Computed values

1. PtSe$_4$ (P2$_1$/c), valence-band holes: r2SCAN + SOC (remark: The undoped crystal's own electrons and holes change the coefficient by 10 μV/K or more up to 10²¹ per cm³ at 300 K, up to 10²¹ at 600 K and up to 10²¹ at 900 K, and the second set's often at heavier doping and lower temperature too. Those values, of which some even have their sign reversed, hang on the overlap, and on giving electrons and holes the same relaxation time. r2SCAN can close a real gap. HSE06 gives these bands no gap) highest power factor over relaxation time (300 K) 0.65 ×10¹⁰ W/(m K² s), highest power factor over relaxation time (600 K) 1.7 ×10¹⁰ W/(m K² s), highest power factor over relaxation time (900 K) 1.9 ×10¹⁰ W/(m K² s)
2. Zn$_4$B$_6$O$_{13}$ (I$\bar{4}$3m), electrons in the conduction band: HSE06 + SOC highest power factor over relaxation time (300 K) 3.2 ×10¹⁰ W/(m K² s), highest power factor over relaxation time (600 K) 8.5 ×10¹⁰ W/(m K² s), highest power factor over relaxation time (900 K) 14 ×10¹⁰ W/(m K² s)
3. Ca$_2$GaNbO$_6$ (C2/m), valence-band holes: HSE06 + SOC highest power factor over relaxation time (300 K) 11 ×10¹⁰ W/(m K² s), highest power factor over relaxation time (600 K) 28 ×10¹⁰ W/(m K² s), highest power factor over relaxation time (900 K) 43 ×10¹⁰ W/(m K² s)
4. Ba$_3$SeS$_2$ (Immm), valence-band holes: r2SCAN + SOC highest power factor over relaxation time (300 K) 24 ×10¹⁰ W/(m K² s), highest power factor over relaxation time (600 K) 49 ×10¹⁰ W/(m K² s), highest power factor over relaxation time (900 K) 66 ×10¹⁰ W/(m K² s)
5. CaCuTeF (P4/nmm), valence-band holes: r2SCAN + SOC highest power factor over relaxation time (with a coefficient of at least 100 microvolt per K, 300 K) 6.2 ×10¹⁰ W/(m K² s)
6. scandium orthoaluminate perovskite, electrons in the conduction band: r2SCAN + SOC highest power factor over relaxation time (300 K) 15 ×10¹⁰ W/(m K² s), highest power factor over relaxation time (600 K) 22 ×10¹⁰ W/(m K² s), highest power factor over relaxation time (900 K) 23 ×10¹⁰ W/(m K² s)
7. LiBeP (P4/nmm), valence-band holes: r2SCAN + SOC highest power factor over relaxation time (300 K) 23 ×10¹⁰ W/(m K² s), highest power factor over relaxation time (600 K) 52 ×10¹⁰ W/(m K² s), highest power factor over relaxation time (900 K) 86 ×10¹⁰ W/(m K² s)
8. Ge$_4$Te$_3$S (P2/c), valence-band holes: r2SCAN + SOC (remark: The undoped crystal's own electrons and holes change the coefficient by 10 μV/K or more up to 10¹⁸ per cm³ at 600 K and up to 10¹⁹ at 900 K, and the second set's often at heavier doping and lower temperature too. Those values hang on the gap, and on giving electrons and holes the same relaxation time. r2SCAN usually makes a gap too narrow. HSE06 gives these bands a gap of 0.65 eV) highest power factor over relaxation time (with a coefficient of at least 100 microvolt per K, 300 K) 23 ×10¹⁰ W/(m K² s)
9. Ca$_5$SeS$_4$ (C2/m), electrons in the conduction band: r2SCAN + SOC highest power factor over relaxation time (300 K) 11 ×10¹⁰ W/(m K² s), highest power factor over relaxation time (600 K) 31 ×10¹⁰ W/(m K² s), highest power factor over relaxation time (900 K) 55 ×10¹⁰ W/(m K² s)
10. LiMgPdSn-type TiFeCoAl, valence-band holes: r2SCAN + SOC (remark: The undoped crystal's own electrons and holes change the coefficient by 10 μV/K or more up to 10¹⁹ per cm³ at 600 K and up to 10²⁰ at 900 K, and the second set's often at heavier doping and lower temperature too. Those values hang on the gap, and on giving electrons and holes the same relaxation time. HSE06 gives these bands a gap of 1.43 eV) highest power factor over relaxation time (300 K) 10 ×10¹⁰ W/(m K² s), highest power factor over relaxation time (600 K) 25 ×10¹⁰ W/(m K² s), highest power factor over relaxation time (900 K) 52 ×10¹⁰ W/(m K² s)
11. Ag$_2$BeSnS$_4$ (I$\bar{4}$), valence-band holes: HSE06 + SOC highest power factor over relaxation time (300 K) 29 ×10¹⁰ W/(m K² s), highest power factor over relaxation time (600 K) 50 ×10¹⁰ W/(m K² s), highest power factor over relaxation time (900 K) 57 ×10¹⁰ W/(m K² s)
12. Cu$_3$NbSeS$_3$ (R3m), valence-band holes: r2SCAN + SOC highest power factor over relaxation time (300 K) 14 ×10¹⁰ W/(m K² s), highest power factor over relaxation time (600 K) 36 ×10¹⁰ W/(m K² s), highest power factor over relaxation time (900 K) 52 ×10¹⁰ W/(m K² s)
13. AgGa(SO4)2 (C2/m), holes: HSE06 + SOC (remark: The holes are so heavy that they may hop rather than move in bands, which the calculation assumes) highest power factor over relaxation time (300 K) 14 ×10¹⁰ W/(m K² s), highest power factor over relaxation time (600 K) 14 ×10¹⁰ W/(m K² s), highest power factor over relaxation time (900 K) 13 ×10¹⁰ W/(m K² s)
14. PdSe (palladium monoselenide) (P4$_2$/m), electrons in the conduction band: HSE06 + SOC highest power factor over relaxation time (with a coefficient of at least 100 microvolt per K, 600 K) 6.9 ×10¹⁰ W/(m K² s), highest power factor over relaxation time (with a coefficient of at least 100 microvolt per K, 900 K) 13 ×10¹⁰ W/(m K² s)
15. Sr$_2$GeO$_4$ (strontium orthogermanate) (P2$_1$/c), valence-band holes: r2SCAN + SOC (remark: The holes are so heavy that they may hop rather than move in bands, which the calculation assumes) highest power factor over relaxation time (300 K) 7.2 ×10¹⁰ W/(m K² s), highest power factor over relaxation time (600 K) 6.5 ×10¹⁰ W/(m K² s)
16. SrGa$_2$O(BO$_3$)$_2$ (R32), valence-band holes: HSE06 + SOC (remark: The holes are so heavy that they may hop rather than move in bands, which the calculation assumes) highest power factor over relaxation time (300 K) 5.4 ×10¹⁰ W/(m K² s), highest power factor over relaxation time (600 K) 3.8 ×10¹⁰ W/(m K² s), highest power factor over relaxation time (900 K) 2.8 ×10¹⁰ W/(m K² s)
17. YAsSe (Pnma), valence-band holes: r2SCAN + SOC (remark: The undoped crystal's own electrons and holes change the coefficient by 10 μV/K or more up to 10¹⁹ per cm³ at 300 K, up to 10²⁰ at 600 K and up to 10²⁰ at 900 K, and the second set's often at heavier doping and lower temperature too. Those values, of which some even have their sign reversed, hang on the gap, and on giving electrons and holes the same relaxation time. r2SCAN usually makes a gap too narrow) highest power factor over relaxation time (with a coefficient of at least 100 microvolt per K, 300 K) 7.9 ×10¹⁰ W/(m K² s), highest power factor over relaxation time (with a coefficient of at least 100 microvolt per K, 600 K) 20 ×10¹⁰ W/(m K² s)
18. CdS (cadmium(II) sulfide) (P6$_3$mc), electrons in the conduction band: r2SCAN + SOC highest power factor over relaxation time (300 K) 1.6 ×10¹⁰ W/(m K² s), highest power factor over relaxation time (600 K) 4.3 ×10¹⁰ W/(m K² s), highest power factor over relaxation time (900 K) 8.0 ×10¹⁰ W/(m K² s)
19. Ag$_3$NbSe$_2$S$_2$ (Cmm2), electrons in the conduction band: HSE06 + SOC highest power factor over relaxation time (300 K) 14 ×10¹⁰ W/(m K² s), highest power factor over relaxation time (600 K) 24 ×10¹⁰ W/(m K² s), highest power factor over relaxation time (900 K) 26 ×10¹⁰ W/(m K² s)
20. Zn$_3$WN$_4$ (I$\bar{4}$2m), electrons in the conduction band: HSE06 + SOC highest power factor over relaxation time (300 K) 8.6 ×10¹⁰ W/(m K² s), highest power factor over relaxation time (600 K) 26 ×10¹⁰ W/(m K² s), highest power factor over relaxation time (900 K) 43 ×10¹⁰ W/(m K² s)
21. 2H delafossite silver indium oxide, electrons in the conduction band: r2SCAN + SOC (remark: The undoped crystal's own electrons and holes change the coefficient by 10 μV/K or more up to 10¹⁹ per cm³ at 900 K, and the second set's often at heavier doping and lower temperature too. Those values hang on the gap, and on giving electrons and holes the same relaxation time. r2SCAN usually makes a gap too narrow. HSE06 gives these bands a gap of 1.64 eV) highest power factor over relaxation time (300 K) 2.4 ×10¹⁰ W/(m K² s), highest power factor over relaxation time (600 K) 6.6 ×10¹⁰ W/(m K² s), highest power factor over relaxation time (900 K) 12 ×10¹⁰ W/(m K² s)
22. In2GeS4 (Pnma), holes: r2SCAN + SOC (remark: The undoped crystal's own electrons and holes change the coefficient by 10 μV/K or more up to 10¹⁸ per cm³ at 900 K, and the second set's often at heavier doping and lower temperature too. Those values hang on the gap, and on giving electrons and holes the same relaxation time. r2SCAN usually makes a gap too narrow. HSE06 gives these bands a gap of 1.30 eV) highest power factor over relaxation time (with a coefficient of at least 100 microvolt per K, 300 K) 5.6 ×10¹⁰ W/(m K² s)
23. Ba$_4$Zr$_3$O$_{10}$ (I4/mmm), electrons in the conduction band: HSE06 + SOC highest power factor over relaxation time (300 K) 6.1 ×10¹⁰ W/(m K² s), highest power factor over relaxation time (600 K) 19 ×10¹⁰ W/(m K² s), highest power factor over relaxation time (900 K) 37 ×10¹⁰ W/(m K² s)
24. ScVO$_4$ (scandium orthovanadate) (P2/c), electrons in the conduction band: HSE06 + SOC highest power factor over relaxation time (300 K) 15 ×10¹⁰ W/(m K² s), highest power factor over relaxation time (600 K) 28 ×10¹⁰ W/(m K² s), highest power factor over relaxation time (900 K) 32 ×10¹⁰ W/(m K² s)